DFT results

1. Pb5Se4Te [C2/m]: vdW-DF3-opt1 (remark: doubtful: it includes the strain energy of another functional's geometry) E_f -0.53 eV/atom
2. CsFeRuAs2 [I-4m2]: r²SCAN E_f -0.41 eV/atom
3. Ag2MnFe2(PO4)3 [C2/c]: r²SCAN+U E_f -2.02 eV/atom
4. Mn2P5O15 [P2/c]: r²SCAN+U E_f -2.35 eV/atom
5. Ru4IrCoSi2 [P-4m2]: LDA (remark: doubtful) E_f -0.05 eV/atom
6. LaYInAl [F-43m]: r²SCAN E_f -0.50 eV/atom
7. Ta2VC3 [P-3m1]: mBEEF E_f -0.52 eV/atom
8. BaCo2GeO6 [C2/m]: r²SCAN+U E_f -1.91 eV/atom
9. Pd3Pt3GeSi2 [P-6]: LAK E_f -0.62 eV/atom
10. MnRuIrGe [F-43m]: PBEsol E_f -0.22 eV/atom
11. NbTiGe [P-62m]: TM (remark: doubtful: it includes the strain energy of another functional's geometry) E_f -0.69 eV/atom
12. Ni3AgCu2Sn2 [R3m]: r²SCAN E_f 0.04 eV/atom